Simulation summary

Compound & Space group & Theory & Result \\
\hline
GeH$_{3}$Cl (germyl chloride) & Cmc2$_{1}$ & HSE06+D3 & conventional cell volume (Z = 4) 339.7 Å³ \\
Fe$_{7}$Si$_{2}$O$_{12}$ & C2/c & HSE06 & cell volume (84 atoms) 859.7 Å³ \\